First-principles data

As2Be2Ge2Ni9 (space group Fmm2) by r²SCAN => cell volume 675.0 Å³, number of formula units Z 4, volume per atom 11.25 Å³
Ba2SnZn (space group Fm-3m) by r²SCAN => unit cell volume (Z = 4) 587.2 Å³
AsCV2 MAX phase by r²SCAN => volume of the conventional unit cell (Z = 2) 94.24 Å³
CdO (space group P3m1) by r²SCAN => unit cell volume 165.2 Å³, number of formula units Z 5, volume per atom 16.52 Å³
Ca6HfSSe7 (space group I4mm) by PBEsol => conventional cell volume 777.8 Å³, number of formula units Z 2
BiLi2O8V3 (space group C2/c) by PBE+U => conventional cell volume (56 atoms) 711.2 Å³
hcp Ta (space group P63/mmc) by r²SCAN => conventional cell volume (2 atoms) 37.09 Å³, volume per atom 18.55 Å³
AlCePt (space group Imm2) by r²SCAN => volume of the conventional unit cell 253.3 Å³, number of formula units Z 4
Pb2Pt (space group Fm-3m) by optB86b-vdW => unit cell volume 310.3 Å³, number of formula units Z 4, volume per atom 25.86 Å³
HgS2Zn (space group Cm) by LDA => unit cell volume 521.1 Å³, number of atoms in the cell 24, volume per atom 21.71 Å³
HfTiZr2Ni2Si6 (space group Cm) by SevenNet-l3i5 (machine-learned potential) => volume of the conventional unit cell 377.9 Å³, number of formula units Z 2
CdHgMgSe4Zn (space group I-4) by r²SCAN => conventional cell volume 427.6 Å³, number of formula units Z 2